Computed values

Formula & Symmetry & System & Functional & Remark & Result \\
\hline
Mg3Pt2AuGa3 & P-62m & - & r²SCAN & - & Pt 5d orbital occupancy per atom 9.3; DOS-weighted average of E − EF over occupied Pt 5d states -3.56 eV; Au 5d orbital occupancy per atom 9.6; DOS-weighted average of E − EF over occupied Au 5d states -5.64 eV; Ga 4s orbital occupancy per atom 1.5; DOS-weighted average of E − EF over occupied Ga 4s states -6.56 eV \\
BiVO3 & P21/c, no. 14 & - & r2SCAN+U & - & net spin moment 0.0 μB/atom \\
CuSn4 & Ccce, no. 68 & under uniaxial strain of -2% in the [010] direction & HISS & - & electronic density of states near the Fermi level (within about 0.2 eV) 0.373 states/eV per atom; σ_uniaxial (tensile > 0) -1.533 GPa \\
Li2CuSc2Hf6Te8Se8 & P3m1, no. 156 & ISPIN = 1 & r2SCAN+rVV10 & - & D_calc 6.73 g/cc; cohesive energy per atom 4.88 eV per atom; density of states at the Fermi energy 0.29 per eV per atom \\
baddeleyite-type hafnium oxide & - & C_O-Cu_i complex & r²SCAN & C_O–Cu_i(+5) may not be converged; a level of C_O–Cu_i may be missing & pair binding energy (> 0 is attractive) for (C_O–Cu_i)^{•••••} formed from C_O^{••••} + Cu_i^{•} 0.09 eV \\
DyAl3C3 & P63/mmc, no. 194 & - & r²SCAN & - & bulk modulus B 169 GPa \\
Cu3NiO6 & P21/c, no. 14 & - & r2SCAN+U & the magnetic order is undecided & largest local moment 0.98 μB; saturation magnetization 0.00 T; abs((N_↑ − N_↓)/(N_↑ + N_↓)) at EF 0.00 %; FM stabilisation energy against the most favourable competing order -3 meV per magnetic atom \\
C8H8Br2O2 & P21/c, no. 14 & - & r2SCAN+rVV10 & - & minimum C–H interatomic distance 1.08 Å; minimum C–O interatomic distance 1.35 Å; C–C nearest-neighbor distance 1.39 Å; minimum C–Br interatomic distance 1.89 Å \\
brannerite-type CdV2O6 & C2/m & - & r²SCAN & - & highest polar longitudinal optical phonon frequency 969 cm-1 \\
tetragonal PbTiO3 & P4mm & (110) surface, ending in half a plane of O over PbTiO & r²SCAN & - & change in distance of the outermost O atoms from the slab midplane on relaxation -0.14 Å \\
glassy Te-Sb-Se (26 at.% Sb and 21 at.% Se, balance Te) & - & - & r2SCAN+rVV10 & a learned potential made the glass & material density 5.624 g/cc; elastic modulus (E) 20.963 GPa; average number of nearest neighbors per atom 2.572; bond length averaged over all bonds 2.803 Å; formation energy -0.020 eV per atom \\
ZnP2S6 & C2/c, no. 15 & - & r²SCAN & - & electric field gradient (EFG) Vzz at zinc nuclei -2.71 ×10²¹ V/m²; electric field gradient asymmetry η at the zinc nucleus 0.23; Zn quadrupolar coupling constant CQ (absolute value) 7.98 MHz; maximum zinc nuclear quadrupole resonance (NQR) frequency 2.37 MHz; electric field gradient (EFG) Vzz at phosphorus nuclei -3.84 ×10²¹ V/m²; electric field gradient asymmetry η at the phosphorus nucleus 0.76 \\
Cu3AuAl4Te8 & P1, no. 1 & - & HSE & - & calculated SOC-corrected band gap 1.80 eV \\
Mg2AgZn3 & R-3m, no. 166 & - & BEEF-vdW & - & electronic density of states near the Fermi level (within about 0.4 eV) 0.275 states/eV per atom \\
LiAc3Co2O9 & P-3m1, no. 164 & - & r2SCAN+SOC & - & orbital moment μL of Co for spins parallel to [0.45 0.91 1] 0.020 μB; orbital moment μL of Co for spins parallel to [0.50 1 −0.45] 0.024 μB \\
B2 ScCo(110) & - & slab thickness = 10.9 Å & DFT-LDA & - & net spin moment 0.0 μB/atom \\